Simulation summary

PBE linear response, mean field run on HNi8 (space group Fm-3m, No. 225), transition: Curie finished: mean-field Curie temperature by linear response = 469 K